Calculated properties

Task: estimate the r2SCAN+rVV10 result for the ML Bi2Se3/NiTe2 interface.
Answer: energy per unit area to separate the interface into unrelaxed slabs 0.286 J m⁻², interfacial separation d_int 3.33 Å, work function Φ of the contact 4.63 eV and E_vac(with sheet) − E_vac(without sheet) 0.168 eV

Q: What does r2SCAN+rVV10 give for the ML ZrS2/Pd (100) interface?
A: The energy per unit area to separate the interface into unrelaxed slabs is 1.72 J m⁻², the interfacial separation d_int is 2.00 Å, the work function Φ of the contact is 5.17 eV and the E_vac(with sheet) − E_vac(without sheet) is 0.338 eV.

Q: What does r2SCAN+rVV10 give for the ML Sb2Te3/Mg (0001) interface?
A: The energy per unit area to separate the interface into unrelaxed slabs is 0.767 J m⁻², the interfacial separation d_int is 2.526 Å, the work function Φ of the contact is 3.832 eV and the E_vac(with sheet) − E_vac(without sheet) is 0.359 eV.

Q: What does r2SCAN+rVV10 give for the ML WSe2/Mg (10-10) interface?
A: The energy per unit area to separate the interface into unrelaxed slabs is 0.439 J m⁻², the interfacial separation d_int is 2.741 Å and the work function Φ of the contact is 3.733 eV.

Task: estimate the r2SCAN+rVV10 result for the ML GaS/Re (0001) interface.
Answer: energy per unit area to separate the interface into unrelaxed slabs 1.097 J m⁻², interfacial separation d_int 2.356 Å, work function Φ of the contact 5.089 eV and E_vac(with sheet) − E_vac(without sheet) -0.797 eV

Q: What does r2SCAN+rVV10 give for the ML InSe/Pt (110) interface?
A: The energy per unit area to separate the interface into unrelaxed slabs is 1.279 J m⁻², the interfacial separation d_int is 2.218 Å, the work function Φ of the contact is 5.342 eV and the E_vac(with sheet) − E_vac(without sheet) is -0.634 eV.

Q: What does r2SCAN+rVV10 give for the ML MoSi2N4/Al (100) interface?
A: The energy per unit area to separate the interface into unrelaxed slabs is 0.282 J m⁻², the interfacial separation d_int is 3.63 Å, the work function Φ of the contact is 4.47 eV and the E_vac(with sheet) − E_vac(without sheet) is -0.290 eV.

Q: What does r2SCAN+rVV10 give for the ML PbI2/Rh (111) interface?
A: The energy per unit area to separate the interface into unrelaxed slabs is 0.686 J m⁻², the interfacial separation d_int is 2.76 Å, the work function Φ of the contact is 5.30 eV and the E_vac(with sheet) − E_vac(without sheet) is -1.01 eV.